RhSbS in P2<sub>1</sub>3, #198 / HSE06 / electronic part of the relative permittivity (ε<sub>el</sub>) 15.6 / real part of the refractive index 3.95 / birefringence δ 0.000 / reflectance in the transparent region below the gap 0.355 / electronic polarizability 11.1 Å³ per formula unit
L12 Pt<sub>3</sub>Fe in Pm-3m, #221 / PBEsol (remark: not the ground state) / electronic density of states near the Fermi level (within about 0.4 eV) 1.102 states/eV per atom / spin polarisation near the Fermi level -40.78 % / maximum local spin moment 3.197 μB [observed: ordered moment 3.3 μB (for Fe)]
Bi<sub>2</sub>Po<sub>2</sub>S(0001) in R-3m, #166 / r²SCAN+D4 / surface ionisation energy 5.09 eV
Cd4BeSe5 in I-4, (132) surface, ending in Se over Cd4BeSe3, from the bulk band edges / r²SCAN+rVV10 / surface electron affinity 4.57 eV
vanadium tungsten sulfide (V<sub>4</sub>WS<sub>8</sub>) in P6<sub>3</sub>/mmc, #194 / r²SCAN / volume dependence of the magnetic moment, ∂ln m/∂ln V 6.58 / modulus of hydrostatic compression 84.6 GPa
Sc-Sn compound Sc<sub>3</sub>Sn<sub>7</sub> in Cmmm, #65 / r²SCAN / unscreened Drude plasma energy 3.98 eV / minimum unscreened plasma energy over polarizations 2.86 eV / ħω of the lowest plasmon 14.23 eV / plasmonic quality factor −ε<sub>1</sub>/ε<sub>2</sub> at 633 nm 0.34 / solar absorptance α<sub>s</sub> (opaque) 31 % / T<sub>vis</sub> of a 10 nm film 15 %
Ta4ZnSi in P4/mcc / r²SCAN / absorption cross section per unit volume of a small sphere in water from 400 to 700 nm 12 μm²/μm³ / absorption cross section per unit volume of a small sphere in water from 700 to 1350 nm 4.5 μm²/μm³
Ca-Ag-Cu compound Ca<sub>2</sub>AgCu<sub>2</sub> in C2/c, #15 / r²SCAN / electronic density of states near the Fermi level (within about 0.2 eV) 0.413 states/eV per atom
lanthanum vanadium oxide (LaV<sub>3</sub>O<sub>9</sub>) in P2<sub>1</sub>/m, #11, Mo-for-vanadium substitution (Mo<sub>V</sub>), Wyckoff 4f, x = 0.44, y = 0.57, z = 0.3 / DD-RSH-CAM / (0/+) charge transition level above the VBM 3.62 eV / (0/+) charge transition level below the CBM 2.05 eV
strontium phosphide (Sr<sub>2</sub>P) in Fd-3m, #227, (001) surface, film 6.2 angstroms in thickness / r²SCAN+D3(BJ) / electronic density of states near the Fermi level (within about 0.2 eV) 0.793 states/eV per atom
Pd-Au-Bi compound Pd<sub>5</sub>AuBi in P4/mmm, #123 / r²SCAN / average QTAIM atomic volume of Pd 16.9 Å³ / average QTAIM atomic volume of Au 17.6 Å³ / average QTAIM atomic volume of Bi 21.3 Å³
Ga2Al4S9 in Cmc21 / r²SCAN / ΔH<sub>f</sub> -1.09 eV/atom